First-principles data

## Sc2PdGa3 (space group Fmmm)
r2SCAN results
number of 4p electrons per gallium atom in filled states: 2.4
gallium 4p band centre (filled states only, Fermi level at zero): -3.16 eV

## Sn3InMg4 (space group Pmmm, No. 47)
r2SCAN results
reflectance at 450 nm: 74 %
reflectance at 550 nm: 79 %
reflectance at 633 nm: 73 %
reflectance at 650 nm: 69 %